Computed values

crystal & space group & method & result \\
\hline
W$_{2}$GeSi$_{3}$ & Cm & DFT (r2SCAN) & cell volume V 165.8 Å³; number of formula units Z 2 \\
Ag3SnAs7 & P21/m & DFT (r2SCAN) & cell volume V (Z = 2) 513.7 Å³; volume per atom 23.35 Å³ \\
intermetallic Ru$_{4}$RhNi & P3m1 & DFT (PBEsol) & cell volume V 77.74 Å³; number of atoms in the cell 6; volume per atom 12.96 Å³ \\
bcc titanium & - & DFT (PBE) & cell volume V (2 atoms) 34.56 Å³; volume per atom 17.28 Å³ \\
intermetallic TiW & Pm$\bar{3}$m & DFT (PBEsol) & cell volume V 31.17 Å³; number of atoms in the cell 2; volume per atom 15.58 Å³ \\
lutetium gold telluride (LuAuTe₂) & P3̄m1 & r²SCAN+rVV10 & cell volume V 108.3 Å³; number of atoms in the cell 4 \\
CaMnTi2O6 & P42mc & r²SCAN+U & cell volume V 432.0 Å³; number of atoms in the cell 40 \\
intermetallic YFe$_{3}$ & R$\bar{3}$m & DFT (r2SCAN) & cell volume V (hexagonal axes, 36 atoms) 566.6 Å³; volume per atom 15.74 Å³ \\